First-principles data

According to r2SCAN + SOC, electrons in Sr2CaP2 (Cmc21) has a maximum S²σ/τ at 300 K for abs(S) ≥ 100 μV/K of 3.3 ×10¹⁰ W/(m K² s) and a maximum S²σ/τ at 600 K for abs(S) ≥ 100 μV/K of 17 ×10¹⁰ W/(m K² s).
At the r2SCAN level, the La-Ir compound La4Ir3 (I-43d) shows a real part of the relative permittivity at 633 nm of 5.8 and an imaginary part of the dielectric constant at a wavelength of 633 nm of 20.
According to r2SCAN+rVV10, orthorhombic AlO2H(100) covered by cubic NaBr(100) has a separation work of 0.296 J m⁻², a minimum interfacial distance of 2.24 angstrom and an interface dipole (ID) of 0.337 eV.
According to r2SCAN+rVV10 shifted to the HSE06 gap, C12H20N12Na2NiO18 (P-1) has a direct absorption onset at α = 1 μm⁻¹ of 6.82 eV, a computed excess of the optical onset over the energy gap of 2.00 eV, a direct absorption onset at α = 10 μm⁻¹ of 7.52 eV, a direct contribution to the absorption coefficient at 589 nm of 0.00 per μm and a limiting efficiency of a 0.5-micrometre-thick solar cell based on the direct absorption spectrum of 0.0 %.
At the HSE06 level, the (101) surface of Cu2BeSiSe4 (I-42m) (ending in half a plane of Be over Se, from the bulk band edges) shows a CBM depth below vacuum of 4.12 eV.
At the r2SCAN level, LiAg2Ge (lithium silver germanide) (Fm-3m) shows an interband imaginary permittivity ε″ at 0.5 eV of 27, an interband imaginary permittivity ε″ at 0.75 eV of 40, an interband imaginary permittivity ε″ at 1 eV of 21, an interband imaginary permittivity ε″ at 1.25 eV of 8.1, an interband imaginary permittivity ε″ at 1.5 eV of 4.3 and an interband imaginary permittivity ε″ at 2 eV of 2.7.
At the r2SCAN + SOC level, Cu3ScS3 (R-3) (remark: The undoped crystal's own electrons and holes change the coefficient by 10 μV/K or more up to 10¹⁸ per cm³ at 900 K, and the second set's often at heavier doping and lower temperature too. Those values hang on the gap, and on giving electrons and holes the same relaxation time. r2SCAN usually makes a gap too narrow. HSE06 gives these bands a gap of 1.95 eV) shows an intrinsic Seebeck coefficient at 600 K of 294 uV/K and an intrinsic Seebeck coefficient at 900 K of 279 uV/K.
At the r2SCAN level, the Sr-Mg-Pt compound SrMgPt (Pnma) shows an absorption cross section per unit volume of a small sphere in water from 400 to 700 nm of 26 μm²/μm³ and an absorption cross section per unit volume of a small sphere in water from 700 to 1350 nm of 5.6 μm²/μm³.
According to r2SCAN, recoil-free γ-ray resonance absorption by iridium-193 in Sc-Ir-Au compound Sc2IrAu (P4/mmm) has an Ir Mössbauer isomer shift with respect to iridium metal of 1.39 mm/s.
At the r2SCAN+rVV10 level, R-3m PdCoO2(01-12) on Pnnm PtGe2(110) shows a separation work of 1.41 J m⁻², a minimum interfacial distance of 1.94 angstrom and a Φ(PdCoO2) − Φ(PtGe2) of 0.73 eV.
According to r2SCAN+rVV10, bismuth telluride (Bi2Te3) (P-3m1) (evaluated at temperature T = 300 K) has a median heat-carrier MFP of 34 nm, a median group velocity of heat-carrying phonons of 1.3 km/s and a τ_median of heat-conducting phonons of 28 ps.
In experiments on Au on ZrO2, the Schottky barrier for electrons is 3.5 eV (ALD film on (100) Si, internal photoemission). At the r2SCAN+rVV10 with HSE06 band edges level, Fm-3m Au(111) on Fm-3m ZrO2(110), fit 2 (remark: this method failed a lab check: a barrier's change between two metals on one substrate) shows an E_c − E_F at the interface of 2.47 eV and an E_F − E_v at the interface of 2.52 eV.
According to r2SCAN, the Ca-Ni-Ga compound Ca3Ni4Ga2 (C2/m) has a Bader volume averaged over Ca sites of 14.6 Å3, a Bader volume averaged over Ni sites of 20.0 Å3 and a Bader volume averaged over Ga sites of 21.2 Å3.
According to r2SCAN+rVV10, C6H5N3O2 (P2_12_12_1) has a closest C–H contact distance of 1.07 angstrom, a closest O–N contact distance of 1.26 angstrom and a closest C–N contact distance of 1.35 angstrom.
According to r2SCAN, the Y-Pt-Sn compound YPtSn2 (Cmcm) has a real part of the relative permittivity at 633 nm of 2.2 and an imaginary part of the dielectric constant at a wavelength of 633 nm of 18.
At the r2SCAN level, Sc4PTe2S (P2/m) shows a stiffness coefficient c46 of 17.3 GPa.
According to TASK, HfTiPd (Pnma) has a density of electronic states g(E) within roughly 0.4 eV on either side of the Fermi level of 0.917 states/eV per atom.
At the HSE06 + SOC level, conduction-band electrons in BiMgO3 (bismuth magnesium oxide) (P2_1/c) shows an absolute Seebeck coefficient S(T = 600 K) at doping level N = 1e+18 cm⁻³ of -614 uV/K, an absolute Seebeck coefficient S(T = 600 K) at doping level N = 1e+19 cm⁻³ of -418 uV/K, an absolute Seebeck coefficient S(T = 600 K) at doping level N = 1e+20 cm⁻³ of -240 uV/K and an absolute Seebeck coefficient S(T = 600 K) at doping level N = 1e+21 cm⁻³ of -127 uV/K.
According to r2SCAN, Sn2Pd2LuLaLi2 (P-4m2) has a closest Lu–Pd contact distance of 2.86 angstrom, a closest Pd–Sn contact distance of 2.86 angstrom, a closest Li–Lu contact distance of 2.89 angstrom, a closest Li–Sn contact distance of 2.89 angstrom and a closest Li–La contact distance of 3.01 angstrom.
According to r2SCAN, tetragonal dimolybdenum boride(001) surface (I4/mcm) (2 Mo termination above B) has a work function Φ of 4.92 eV.
According to r2SCAN+U, a random alloy of ZnV0.75Al1.25O4 (I41/amd) has an enthalpy of mixing of 12.9 meV per atom, a regular solution parameter Ω of 0.193 eV per shared site, a theoretical density of 4.83 g/cm³ and an excess volume over the linear Vegard interpolation between end members of 0.2 %.
At the r2SCAN level, a-Ni31Fe30Co8B31 (remark: a learned potential made the glass) shows a density (d) of 7.600 g/cm³, an average coordination number Z of 11.825, a mean nearest-neighbour bond distance of 2.362 angstrom and an energy of formation from the elements of -0.061 eV atom⁻¹.
According to r2SCAN with HSE06's shift, melt-quenched amorphous (Ta2O5)0.65(Ga2O3)0.35 (remark: a learned potential made the glass) has a computed Tauc gap of 4.847 eV and a refractive index at 633 nm of 1.962.
At the r2SCAN level, Sc3Cu4Ge4 (scandium copper germanide) (Immm) shows an unscreened plasma energy ħω_pl of 3.1 eV, a root-mean-square Fermi velocity of 0.56 ×10⁶ m/s, a spin-summed density of states at the Fermi energy of 0.19 per eV per atom, an electron-phonon coupling strength of 0.17, a transport e-ph coupling strength (λ_tr) of 0.18 and a phonon energy at which the cumulative transport electron-phonon coupling reaches half its total of 20 meV.
According to HSE06, Be2Zn3Se5 (beryllium zinc selenide) (R3m) has a lowest zone-center optical phonon frequency (negative if imaginary) of 42.52 cm⁻¹.
According to HSE06, the Ca-Y-Pt compound Ca3YPt4 (I4/mmm) (-1.5% [001] uniaxial strain) has a computed E_g of 0.00 eV.
At the r2SCAN+U+rVV10 level, BaNiO2 (Cmcm) shows a total magnetic moment per atom of 0.00 μB/atom.
According to r2SCAN+rVV10, K4Tc2OCl10 (I4/mmm) has a computed direct gap E_g^dir of 1.78 eV.
According to r2SCAN with HSE06 band edges, Ti vacancy in Mg2Ti3O8 (P63mc) has a full width at half maximum of the emission band at 300 K for electron capture at charge -3 of 0.68 eV.
According to r2SCAN, hannebachite (Ca2(SO3)2·H2O) has a ΔE_f of -2.02 eV atom⁻¹.
According to r2SCAN, RbKAg2Cl6 (rubidium potassium silver chloride) (P-1) (remark: doubtful: two programs disagree under PBEsol) has a cell length a of 4.311 angstrom and a smallest first-neighbour distance of potassium of 3.063 angstrom.
At the HISS level, the Cr-Pt-Cd compound CrPt2Cd (P4/mmm) shows a computed E_g of 0.00 eV.